Computed values

Task: estimate the r2SCAN+rVV10 result for a sheet of Ta2Se5 (space group Pmmn) (1 layer) (remark: doubtful).
Answer: hole mass (harmonic mean over directions) 0.449 m_e

Task: estimate the r2SCAN+U result for Ag3Fe(AsO4)2 (space group C2/m).
Answer: density 6.08 g/cm³ and energy above competing phases 5 meV/atom